First-principles data

Q: What does r²SCAN+rVV10 with HSE06 band edges give for the Mo self-interstitial (Moᵢ) in 2H-MoSe₂?
A: The (+1/0) defect level above the top of the valence band is 1.15 eV, the (+1/0) defect level below the bottom of the conduction band is 0.24 eV, the (0/-1) defect level above the top of the valence band is 1.19 eV, the (0/-1) defect level below the bottom of the conduction band is 0.21 eV, the (-1/-2) defect level above the top of the valence band is 1.36 eV and the (-1/-2) defect level below the bottom of the conduction band is 0.03 eV.

Q: What does HSE06 hybrid DFT give for a Eu atom occupying a Ta site (EuTa) in Ta₂₈.₅₇O₇₁.₄₃ glass (site-to-site average) (remark: this method failed its lab check; a learned potential made the glass)?
A: The (0/-2) defect level above the top of the valence band is 1.74 eV and the (0/-2) defect level below the bottom of the conduction band is 3.14 eV.

Q: What does r²SCAN with HSE06 band edges give for a Co atom occupying a Mg lattice site (CoMg) in magnesium tin oxide MgSn₂O₃ in Pnma?
A: The (0/-1) defect level above the top of the valence band is 1.49 eV.

Task: estimate the PBE0 result for the B–Hf complex (BSi–HfSi) in beta-Si₃N₄ in P6₃/m (remark: some electrons of B_Si–Hf_Si(-2) may be the host's own).
Answer: (-1/-2) defect level above the top of the valence band 5.55 eV